La6Mg23C [Fm-3m]
functional: DFT-r2SCAN
transition temperature Tc calculated with μ* set to 0.10: 2.5 K
transition temperature Tc calculated with μ* set to 0.16: 0.94 K

BiCu3Se4 [I-42m]
functional: PBEsol + spin-orbit coupling
transition temperature Tc calculated with μ* set to 0.10: 0.90 K
transition temperature Tc calculated with μ* set to 0.16: 0.26 K

SrPd₄B [#62]
functional: DFT-r2SCAN
transition temperature Tc calculated with μ* set to 0.10: 0.00 K
transition temperature Tc calculated with μ* set to 0.16: 0.00 K

YNiIn [#189]
functional: DFT-r2SCAN
transition temperature Tc calculated with μ* set to 0.10: 3.1 K
transition temperature Tc calculated with μ* set to 0.16: 1.3 K

SrAuSi₃ [#107]
functional: PBEsol + spin-orbit coupling
transition temperature Tc calculated with μ* set to 0.10: 1.2 K
transition temperature Tc calculated with μ* set to 0.16: 0.21 K

Pd₂In [#62]
functional: DFT-r2SCAN
transition temperature Tc calculated with μ* set to 0.10: 0.00 K
transition temperature Tc calculated with μ* set to 0.16: 0.00 K